Calculated properties

crystal & space group & theory & remark & result \\
\hline
C4H7N8NaO3 & #2 & r²SCAN+rVV10 and r²SCAN & - & electron Frohlich coupling 6.05; hole Frohlich coupling 8.03; mean longitudinal polar phonon 50 meV \\
Cd5Hg2Te7 & #160 & DFT (LDA) & doubtful: it includes the strain energy of another functional's geometry & formation energy -0.22 eV/atom \\
Pb2Ge3C & #8 & DFT-PBEsol & - & volume 23.8 Å³/atom \\
V2TiMoSi4 & #6 & DFT (r2SCAN) & - & density of states within about 0.2 eV of the Fermi level 0.728 states/eV per atom \\